Computed values

Ca3WN3 in P6_3/m by GGA-PBEsol -> unit cell volume (Z = 2) 239.7 Å³
aluminium tantalate in Cmc2_1 by GGA-PBEsol -> volume of the unit cell (Z = 4) 284.4 Å³